Computed values

compound	symmetry	functional	result
CdFe3(CO3)4	P1	r2SCAN+U shifted to the HSE06 gap	onset of direct absorption at 1 per μm 3.77 eV; calculated onset above band gap 0.51 eV; onset of direct absorption at 10 per μm 5.85 eV; direct absorption at 589 nm 0.00 per μm; efficiency of an ideal solar cell 0.5 μm thick by direct absorption 0.5 %
Y4SeS2	R-3m	DFT (r2SCAN)	elastic constant (C11) 139 GPa; elastic constant (C12) 30.3 GPa; elastic constant (C13) 57.0 GPa; elastic constant (C33) 127 GPa; elastic constant (C44) 44.8 GPa; elastic constant (C14) 22.1 GPa